{"formula": "TaSn2 intermetallic", "sg": "Fddd", "xc": "HSE06", "remark": "doubtful: it includes the strain energy of another functional's geometry", "enthalpy of formation [eV per atom]": -0.06}
{"formula": "La3ZnGa3 intermetallic", "sg": "C2/m", "xc": "r²SCAN", "DOS at EF [per eV per atom]": 0.57}
{"formula": "SrZn2As2 (strontium zinc arsenide)", "sg": "P-3m1", "xc": "r²SCAN", "Fröhlich coupling constant αh": 0.48, "electron Fröhlich coupling constant": 0.43}
{"formula": "CaZn2Sb2 (calcium zinc antimonide)", "sg": "P-3m1", "case": "hole trapped by its own lattice distortion", "xc": "r2SCAN+rVV10", "remark": "no self-trapped carrier was found", "self-trapping energy EST [eV]": 0.00}
{"formula": "Ag2SnSe3 (silver tin selenide)", "sg": "Imm2", "case": "H interstitial defect (H_i)", "xc": "HSE06", "ε(0/+) − Ev [eV]": 0.05, "Ec − ε(0/+) [eV]": 0.06}
{"formula": "Ba4Rh2AuZn intermetallic", "sg": "P-6m2", "case": "neutral Zn on the Au site (Zn_Au), 32-atom cell, from the pure elements", "xc": "BEEF-vdW", "remark": "doubtful: it includes the strain energy of another functional's geometry", "defect formation energy [eV]": -0.09}
{"formula": "BaCuSi (barium copper silicide)", "sg": "P4/nmm", "case": "(100) slab, 10.4 Å film", "xc": "rVV10", "workfunction [eV]": 3.07}
{"formula": "Ba2LaMoO6 (barium lanthanum molybdenum oxide)", "sg": "C2/m", "xc": "r2SCAN+U", "cell volume per atom [Å³/atom]": 16.0}
{"formula": "Y6As3TeS2", "sg": "C2/m", "case": "neutral Y vacancy (next to 3 As, 1 S and 2 Te), 36-atom cell, from the pure elements", "xc": "HSE06", "remark": "doubtful: it includes the strain energy of another functional's geometry", "defect formation energy [eV]": 2.29}
{"formula": "ScGe2SbSe2S3", "sg": "Cm", "xc": "PBEsol", "cell volume per atom [Å³/atom]": 22.7}
{"formula": "Pd3Bi2S2 (palladium bismuth sulfide)", "sg": "I213", "xc": "r²SCAN", "λ at the reflectance dip [nm]": 500, "dip reflectance [%]": 47}
{"formula": "Bi2Te3 (bismuth telluride)", "sg": "Pnma", "xc": "r2SCAN+rVV10", "remark": "elastically unstable", "stiffness matrix element C44 [GPa]": 15.2, "stiffness matrix element C55 [GPa]": 20.4, "stiffness matrix element C66 [GPa]": -1.2}
{"formula": "Zr3Ti6CN2", "sg": "C2/m", "case": "+2.4% biaxial strain in the (001) plane", "xc": "r2SCAN+SOC", "near-Fermi-level density of states (DOS, window half-width ≈ 0.4 eV) [states/eV per atom]": 0.670, "energy difference ΔE with respect to the unstrained lattice [meV/atom]": 15.35, "mean in-plane normal stress in the tension-positive convention [GPa]": 6.393}
{"formula": "KLiCrO4 (potassium lithium chromium oxide)", "sg": "I-4", "case": "+1% biaxial strain in the (001) plane", "xc": "HSE03", "computed Eg (direct) [eV]": 4.388}
{"formula": "InP(001) contacted by Zr5Si3", "xc": "r2SCAN with HSE06 band edges", "remark": "this method failed a lab check: a barrier's change between two contacts on one III–V crystal; this method failed a lab check: a barrier's change between two nitrides or other such compounds on Si or Ge", "n-type Schottky barrier [eV]": 0.33, "p-type Schottky barrier [eV]": 1.00}
{"formula": "SrCuZn11 intermetallic", "sg": "C2/m", "xc": "r²SCAN", "cell volume per atom [Å³/atom]": 15.6}